Computed values

Calculations on Ba4OSe2S (space group Imma) with r²SCAN+rVV10 yield a C11 of 68.0 GPa, a C12 of 38.4 GPa, a C13 of 25.6 GPa, a C22 of 77.7 GPa, a C23 of 19.3 GPa and a C33 of 105 GPa.
Calculations on silicon incorporated on the phosphorus sublattice (SiP) in ordered InAs0.25P0.75 (space group Amm2) (2b site (0.5, 0, 0.37), under growth conditions most favorable to the defect) with r²SCAN+rVV10 with HSE06 band edges yield a defect formation energy E^f for a mid-gap Fermi level of 0.94 eV.
Calculations on Ba3(BO3)2 (space group C2/m) with DFT-r2SCAN yield a mean atomic volume of 16 Å^3/atom.
Calculations on InSn (space group P4/mmm) (+2% uniaxial strain along [100]) with r²SCAN+SOC (remark: doubtful: the k-mesh, or the interpolation on it, may be too coarse) yield a mean atomic volume of 27 Å^3/atom.
Calculations on Tb(SeO3)Cl (space group Pnma) with DFT-r2SCAN yield a me*[010] of 1.7 mₑ, a c-axis electron effective mass of 9.5 mₑ and an effective electron mass in the a direction of 11 mₑ.
With DFT-r2SCAN, we obtain for MgCdGe2P4 (space group I-4) a mass-specific heat capacity at 300 K of 0.435 J/(g K).
Calculations on Sr3SbBO3 (space group P63/mmc) with DFT-r2SCAN yield a formation energy of -2.6 eV per atom.
With DFT-r2SCAN, we obtain for Hf3TiTa4Si4 (space group Amm2) (under uniaxial strain of -2% in the [010] direction) a mean atomic volume of 17 Å^3/atom.
Calculations on the (010) surface plane of C7H7MnN7O (space group Cc) (N-terminated, with H, N (out of CN), H (out of CH2), HN (out of CHN), C (out of CHN), CH (out of CH2), C (out of CN), 2 H, C and N beneath, from the bulk band edges) with r²SCAN+rVV10 yield a conduction band minimum below the vacuum level of 4.0 eV.
Calculations on PtSbSe (space group P213) with DFT-r2SCAN yield an average partial charge on platinum by Bader partitioning of -0.45 e, an average partial charge on antimony by Bader partitioning of 0.84 e and an average partial charge on selenium by Bader partitioning of -0.39 e.
With r²SCAN+rVV10, we obtain for C7H4AgNO2S2 (space group P21/c) a G of 6.2 GPa, an elastic modulus of 16.7 GPa, a Poisson coefficient of 0.34, a ρ_calc of 2.53 g/cm3, a hydrostatic bulk modulus of 17.2 GPa and a universal anisotropic index of 1.3.
Calculations on erbium incorporated on the terbium sublattice (ErTb) in Sr2TbAlSe5 (space group Cmc21) (in the growth environment that most promotes this defect) with r²SCAN+rVV10 with HSE06 band edges yield a formation energy E_f of the defect with charge +2 for a Fermi level at the top of the valence band of 0.71 eV, a formation energy E_f of the defect with charge +1 for a Fermi level at the top of the valence band of 0.01 eV and a formation energy E_f of the defect with charge 0 for a Fermi level at the top of the valence band of 0.01 eV.
Calculations on RbNaRhCl6 (space group P312) with r²SCAN+rVV10 yield a net magnetization of 0.0 μB per atom.
Calculations on Ag2Sn3Te4 (space group C2/m) with r²SCAN+rVV10 yield an average partial charge on silver by Bader partitioning of 0.14 e, an average partial charge on tin by Bader partitioning of 0.72 e and an average partial charge on tellurium by Bader partitioning of -0.61 e.
Calculations on C7H7Ag2BrO8S (space group P-1) with r²SCAN+rVV10 shifted to the HSE06 gap yield a refractive index (589 nm, 47° from c) of 1.64, a real part of the refractive index at 589 nm with the electric field 42° off the a axis of 1.94 and a refractive index n at 37° from [010] (λ = 589 nm) of 1.99.
With r²SCAN+rVV10 with HSE06 band edges, we obtain for an aluminum(100) contact to Mg3NF3(100) (remark: this method failed a lab check: a barrier's change between two metals on one substrate) an n-SBH of 1.92 eV and a p-SBH of 3.56 eV.